Computed values

With MACE-MPA-0 (machine-learned potential), we obtain for monoclinic MoW3 (P2/m) a unit-cell volume (4 atoms) of 63.75 Å³ and a volume per atom of 15.94 Å³.
Calculations on hexagonal lead sulphide (P63mc) with r²SCAN+rVV10 yield a unit cell volume (8 atoms) of 235.3 Å³.
Calculations on orthorhombic barium disulfide (Immm) with HSE06 yield a volume of the unit cell (Z = 2) of 183.0 Å³.
With MACE-MPA-0 (machine-learned potential), we obtain for trigonal MoVRuC (P-3m1) a unit cell volume (Z = 2) of 97.79 Å³.